## tetragonal Mg$_{7}$Be$_{8}$PbSn$_{16}$P$_{32}$ (space group P$\bar{4}$, tetragonal)
r2SCANh results
total magnetic moment: 0.00 μB per formula unit

## orthorhombic Ac$_{3}$SbSe$_{3}$ (space group Pnma, orthorhombic)
r2SCAN+rVV10 results
total spin moment: 0.00 μB per formula unit

## monoclinic CoPd$_{4}$In$_{3}$ (space group P2/m, monoclinic)
PBEsol results
total spin moment: 0.00 μB per formula unit

## monoclinic NiSn (space group C2/m, monoclinic)
r2SCAN results
total magnetic moment: 0.00 μB per formula unit

## tetragonal Mn$_{2}$Fe$_{3}$PdNi$_{4}$ (space group P4mm, tetragonal)
r2SCAN results
remark: another spin order may be lower
net moment: 19.82 μB per formula unit

## trigonal Rh$_{3}$ZnAl$_{2}$ (space group P$\bar{3}$m1, trigonal)
r2SCAN results
total spin moment per formula unit: 0.00 μB

## tetragonal Co$_{2}$Ni$_{3}$Be (space group P4/mmm, tetragonal)
r2SCAN results
remark: the magnetic order is undecided
net moment per formula unit: 0.00 μB

## tetragonal Sr$_{2}$GeN$_{2}$ (space group P4$_{2}$/mbc, tetragonal)
r2SCAN results
net magnetic moment per formula unit: 0.00 μB

## tetragonal LiMn$_{4}$Ru$_{2}$Pt$_{4}$Cu (space group P4/mmm, tetragonal)
r2SCAN results
net magnetic moment: 0.00 μB per formula unit

## rhombohedral Sr$_{16}$MgCo$_{7}$Nb$_{8}$O$_{48}$ (space group R$\bar{3}$, rhombohedral)
r2SCAN+U results
remark: the magnetic order is undecided
net moment: 1.00 μB per formula unit

## monoclinic Ge$_{4}$SiS$_{6}$ (space group Cc, monoclinic)
r2SCAN+rVV10 results
net moment: 0.00 μB/formula unit

## SrCuSbOSe2 (space group P21/m)
r2SCAN+rVV10 results
net magnetic moment: 0.00 μB per formula unit

## trigonal CoNiSn (space group P3m1, trigonal)
LDA results
magnetic moment: 0.1 μB/formula unit

## tetragonal NaMnCrF$_{6}$ (space group P$\bar{4}$2$_{1}$m, tetragonal)
r2SCAN+U results
net magnetic moment: 0.00 μB/formula unit

## orthorhombic La$_{7}$Pb$_{3}$O$_{2}$ (space group Cmmm, orthorhombic)
r2SCAN results
net magnetic moment: 0.00 μB per formula unit

## Ru6ZnGaSn4 (space group P6/mmm)
PBEsol results
remark: another spin order may be lower
magnetic moment: 2.45 μB/formula unit

## NaSr4GeSe4 (space group P-4)
r2SCAN results
net moment per formula unit: 0.00 μB

## triclinic C$_{8}$H$_{28}$F$_{6}$N$_{2}$O$_{4}$V$_{2}$ (space group P$\bar{1}$, triclinic)
optB88-vdW results
remark: another spin order may be lower
net magnetic moment per formula unit: 2.0 μB

## CoI6 (space group P-421c)
r2SCAN+U results
remark: the magnetic order is undecided
total spin moment: 0.00 μB/formula unit

## orthorhombic Mn$_{2}$WO$_{5}$ (space group Pbca, orthorhombic)
r2SCAN+U results
magnetic moment per formula unit: 0.00 μB

## rhombohedral KIO$_{3}$ (potassium iodate) (space group R3c, rhombohedral)
r2SCAN results
net magnetic moment: 0.00 μB/formula unit

## tetragonal V$_{2}$CrNi$_{9}$ (space group P4/mmm, tetragonal)
r2SCAN results
magnetic moment: 4.30 μB per formula unit

## tetragonal Ta$_{3}$Fe$_{2}$SiC$_{3}$ (space group P4/mmm, tetragonal)
r2SCAN results
magnetic moment: 0.00 μB/formula unit

## orthorhombic SrPtH$_{4}$ (space group Immm, orthorhombic)
r2SCAN+rVV10 results
magnetic moment: 0.00 μB per formula unit

## tetragonal Fe$_{3}$Al$_{4}$ (space group I4/mmm, tetragonal)
AM05 results
net moment: 3.58 μB per formula unit

## orthorhombic K$_{2}$CoTiO$_{4}$ (space group Pmm2, orthorhombic)
vdW-DF-C09 results
net magnetic moment: 0.08 μB/formula unit

## tetragonal FeNi$_{9}$Zn$_{2}$ (space group P4/mmm, tetragonal)
r2SCAN results
net moment per formula unit: 7.80 μB

## α-chromium(IV) fluoride
r2SCAN+U+rVV10 results
magnetic moment per formula unit: 0.00 μB

## cubic Sc$_{3}$ZnN (space group Pm$\bar{3}$m, cubic)
PBEsol results
magnetic moment: 0.00 μB per formula unit

## monoclinic Au$_{4}$PCl (space group C2/m, monoclinic)
r2SCAN+rVV10 results
net moment per formula unit: 0.00 μB

## trigonal NaScVBr$_{6}$ (space group P$\bar{3}$1c, trigonal)
r2SCAN+U+rVV10 results
total magnetic moment: 3.00 μB/formula unit

## B2 MnZn (space group Pm$\bar{3}$m, cubic)
r2SCAN results
net moment: 0.00 μB/formula unit